Density: calculated and measured

### (NH4)2Mg3(HPO4)4·8H2O (P-1)
| source | value | notes |
|---|---|---|
| r²SCAN+rVV10 | 2.09 g/cm³ | calculated |
| measured | 2.03 g/cm³ | hannayite |

### Ba3SiSe5 (Pnma)
| source | value | notes |
|---|---|---|
| r²SCAN+rVV10 | 5.1 g/cm³ | calculated |
| measured | 5.035 g/cm³ | orthorhombic, calculated from X-ray cell |

### Y(OH)3 (P63/m)
| source | value | notes |
|---|---|---|
| LDA | 4.131 g/cm³ | calculated |
| GGA-PBE | 3.74 g/cm³ | calculated |
| measured | 3.9 g/cm³ | - |
| measured | 3.81 g/cm³ | hexagonal |

### CeSCl (Pbca)
| source | value | notes |
|---|---|---|
| r²SCAN+rVV10 | 4.29 g/cm³ | calculated |
| HSE06+D3 | 4.41 g/cm³ | calculated |
| measured | 4.33 g/cm³ | orthorhombic, α-CeSI type, X-ray density, X-ray powder diffraction |

### Na3Nd(BO3)2 (P21/c)
| source | value | notes |
|---|---|---|
| r²SCAN | 3.74 g/cm³ | calculated |
| measured | 3.7 g/cm³ | monoclinic, single crystal |

### BaUO3 (Pm-3m)
| source | value | notes |
|---|---|---|
| r²SCAN | 7.95 g/cm³ | calculated |
| measured | 8.25 g/cm³ | cubic perovskite |

### chalcopyrite CuGaTe2
| source | value | notes |
|---|---|---|
| HSE | 5.83 g/cm³ | calculated |
| GGA-PBEsol | 6.017 g/cm³ | calculated |
| r²SCAN | 5.9 g/cm³ | calculated |
| measured | 5.99 g/cm³ | chalcopyrite |
| measured | 5.95 g/cm³ | chalcopyrite, 298 K |
| measured | 5.87 g/cm³ | chalcopyrite |

### Ti3P (P42/n)
| source | value | notes |
|---|---|---|
| r²SCAN | 4.72 g/cm³ | calculated |
| measured | 4.624 g/cm³ | X-ray |